Simulation summary

CaRuGa2 (space group P4/mmm)
functional: SOGGA11
lowest Γ-point phonon frequency excluding acoustic modes (imaginary reported as negative): 126.6 cm⁻¹

LiCoBO₃ (space group P1̄, #2)
functional: r2SCAN+U
effective hole mass along a direction tilted 29° from the normal to the b–c plane: 18 m_0
mh* (21° from b): 21 m_0
hole effective mass along a direction 12° from [11̄1]: 31 m_0